First-principles data

cubic KY3F10, H at an interstitial site; r2SCAN with HSE06 band edges; (1+/1-) thermodynamic transition level above the valence band edge 5.84 eV; (1+/1-) thermodynamic transition level below the conduction band edge 3.33 eV
CaSc2Se4 (P2/m, no. 10); r2SCAN + SOC (remark: The undoped crystal's own electrons and holes change the coefficient by 10 μV/K or more up to 10¹⁸ per cm³ at 900 K, and the second set's often at heavier doping and lower temperature too. Those values hang on the gap, and on giving electrons and holes the same relaxation time. r2SCAN usually makes a gap too narrow. HSE06 gives these bands a gap of 1.42 eV); Seebeck coefficient at zero doping and T = 600 K -44 uV/K; Seebeck coefficient at zero doping and T = 900 K -81 uV/K
TlCrP2O7 (P2_1/c, no. 14); r2SCAN+U; ⟨q_Bader⟩(Tl) 0.86 e; ⟨q_Bader⟩(Cr) 2.03 e; ⟨q_Bader⟩(P) 3.88 e; ⟨q_Bader⟩(O) -1.52 e
MoSeS/ZrSeS heterobilayer; r2SCAN+rVV10 with HSE06 band edges; Ec(MoSeS) - Ec(ZrSeS) 0.501 eV
Zr6C4Sb (Cmcm); DFT (r2SCAN); 4d orbital population per Zr atom (occupied states) 2.9; 2p orbital population per C atom (occupied states) 3.3; EF-referenced center of mass of the occupied C 2p partial DOS -3.01 eV; 5s orbital population per Sb atom (occupied states) 1.5; EF-referenced center of mass of the occupied Sb 5s partial DOS -10.38 eV; 5p orbital population per Sb atom (occupied states) 3.7
PtSb(10-11) on top of SnO2(110), fit 2; r2SCAN+rVV10 (remark: this method failed a lab check: work of separation); W_sep 1.37 J/m²
coesite (SiO2) (C2/c), -1.2% biaxial strain in the (100) plane; DFT (PBEsol); lowest zone-center optical phonon frequency (negative if imaginary) 71.83 cm⁻¹; average electronic part of the relative permittivity 2.701; mean long-wavelength refractive index 1.643; vs experimental value: unstrained SiO2 (amorphous): electronic permittivity 2.25; unstrained SiO2 (coesite, C2/c): refractive index 1.59 (at 589 nm, mean index)
Zn3Sn (P-1, no. 2); DFT (r2SCAN); shear modulus 29.1 GPa; Young's modulus E 74.9 GPa; ν 0.28; calculated density 6.78 g cm⁻³; bulk modulus 55.3 GPa; universal anisotropy index A^U 0.52
Ta3Ru3GeSi2 (P-62m, no. 189); PET-MAD-S 1.6 (machine-learned potential); E_form -0.6 eV/atom
CdZnTe2 (R3m), Zn vacancy, in the growth that favours it most; r2SCAN+rVV10 with HSE06 band edges (remark: further charges may be stable); formation energy (EF = Eg/2) 0.62 eV
CdYAuGa (F-43m, no. 216); DFT (PBEsol); K0 90 GPa
CaCu3Ga2Ru2O12 (C2/m, no. 12); r2SCAN+U; hull distance 11 meV per atom; calculated density 6.31 g cm⁻³
K2TlLaBr6 (R3); r2SCAN + SOC; spin splitting ΔEVB 0.00 meV; k-linear spin-splitting coefficient of the valence band 0.09 eV Å; spin splitting of the conduction band 31 meV
CoAuAg4Sn6 (P-3m1, no. 164); DFT (PBEsol); volume per atom 21 Å^3/atom
BiMnSbO6 (P-31c, no. 163); r2SCAN+U and PBEsol+U; frequency ω of the strongest infrared-active mode 450 cm⁻¹; intensity of the strongest infrared line 3547 km/mol; total IR intensity 9892 km/mol; highest infrared-active longitudinal optical mode frequency 669 cm⁻¹
Ag2Zn3F8 (C2/m, no. 12), Al replacing Zn, site 2a at 0 0 0; hybrid DFT (HSE06); (1+/0) thermodynamic transition level above the valence band edge 3.48 eV; (1+/0) thermodynamic transition level below the conduction band edge 0.12 eV
P63/mmc Hf(0001) on Cmcm YGe3(010); r2SCAN+rVV10; W_sep 4.29 J/m²; minimum interfacial distance 2.76 Å; contact potential difference (CPD) -0.12 eV
Ca5Ga6O14 (Cmc2_1, no. 36), missing Ga atom, site 8b at 0.24 0.1 0.27; hybrid DFT (HSE06); (0/1-) thermodynamic transition level above the valence band edge 1.64 eV; (0/1-) thermodynamic transition level below the conduction band edge 3.27 eV; (1-/3-) thermodynamic transition level above the valence band edge 2.50 eV; (1-/3-) thermodynamic transition level below the conduction band edge 2.41 eV
LaBN2 (P-1, no. 2), at 300 K; DFT (r2SCAN); κ_lat 4.0 W/mK; κL (isotopically pure) 4.0 W/mK; κL at 100 nm grain size 2.7 W/mK; lattice component of thermal diffusivity 1.9 mm²/s; constant-volume volumetric heat capacity ρc_v 2.06 MJ/(m³ K); heat-capacity-weighted anharmonic linewidth (% of frequency) 1.3
ZnScRhO4 (Imma, no. 74), at 600 K; DFT (r2SCAN); ω at 50% κph accumulation (100 nm grains) 90 cm⁻¹; ω at 90% κph accumulation (100 nm grains) 271 cm⁻¹
Ca6ZrS8 (Fm-3m, no. 225), at 600 K; DFT (r2SCAN); κ_lat 3.0 W/mK; κL (isotopically pure) 3.0 W/mK; κL at 100 nm grain size 2.3 W/mK; lattice component of thermal diffusivity 1.8 mm²/s; constant-volume volumetric heat capacity ρc_v 1.68 MJ/(m³ K); heat-capacity-weighted anharmonic linewidth (% of frequency) 2.4
Hf8In (I4/mmm, no. 139); DFT (r2SCAN); real part of the relative permittivity at 633 nm -3.7; imaginary part of the dielectric constant at a wavelength of 633 nm 20
Li3NdY2Se6 (C2/m); hybrid DFT (HSE06) (remark: 4f levels left out); calculated E_gap 2.3 eV
CuZnInSe3 (Cm, no. 8); hybrid DFT (HSE06); calculated minimum direct band gap 0.426 eV
Sr2Zn2Sb2O (P6_3/mmc, no. 194); GW (G₀W₀@r2SCAN); calculated E_gap 1.3 eV
CsKRb2Te2 (P-3m1, no. 164); DFT (r2SCAN); average electron effective mass 0.26 mₑ
FeNi6Rh (P-6m2, no. 187); r2SCAN + SOC; spin contribution to the magnetization 1.15 T
LaY2Al3 (P4/mmm, no. 123); DFT (r2SCAN); ε″ (interband, 3 eV) 15; ε″ (interband, 5 eV) 4.0
Pt4Cu3Ga2 (C2/m, no. 12); DFT (r2SCAN); 5d orbital population per Pt atom (occupied states) 9.1; EF-referenced center of mass of the occupied Pt 5d partial DOS -3.49 eV; 3d orbital population per Cu atom (occupied states) 9.7; EF-referenced center of mass of the occupied Cu 3d partial DOS -2.67 eV; 4s orbital population per Ga atom (occupied states) 1.2; EF-referenced center of mass of the occupied Ga 4s partial DOS -7.68 eV
gamma-gallium monoselenide (R3m, no. 160), at 300 K; r2SCAN+rVV10; force from third-order IFCs as % of that from second-order IFCs at classical thermal displacements 17; Γ_4ph as a percentage of Γ_total for heat-carrying phonons 10; percentage of κ_lat carried by phonon coherences 0.00
AgInTeSe (I2_12_12_1, no. 24), missing Te atom, in the growth that favours it most; r2SCAN+rVV10 with HSE06 band edges; ΔEf(q = +2) with the Fermi energy at the VBM 1.38 eV; ΔEf(q = 0) with the Fermi energy at the VBM 1.73 eV; ΔEf(q = -2) with the Fermi energy at the VBM 3.50 eV
Lu3PdNi2 (P4/mmm), -1% biaxial strain in the (100) plane; hybrid DFT (HSE06); volume per atom 19 Å^3/atom